Calculated properties

compound & symmetry & method & result \\
\hline
Ba5OS4 & I4 & r2SCAN+rVV10 & one-dimensional rms displacement of Ba atoms at 0 K 0.041 Å; one-dimensional rms displacement of O atoms at 0 K 0.080 Å; one-dimensional rms displacement of S atoms at 0 K 0.057 Å \\
monoclinic CuInAl$_4$Se$_8$ & C2, #5 & DFT-r2SCAN & one-dimensional rms displacement of Cu atoms at 0 K 0.055 Å; one-dimensional rms displacement of In atoms at 0 K 0.041 Å; one-dimensional rms displacement of Al atoms at 0 K 0.053 Å; one-dimensional rms displacement of Se atoms at 0 K 0.044 Å \\